Calculated properties

r2SCAN gives niobium substituting for molybdenum (Nb_Mo) (site 3 of 3) in WMo₆ intermetallic in I4/mmm (16.7% Nb substitution) a unit-cell parameter a of 3.170 angstrom, a unit-cell edge length c of 22.27 angstrom, a ⟨d⟩ from the doped site to its 8 NNs of 2.787 angstrom and a change in cell volume per atom of 2.024 %.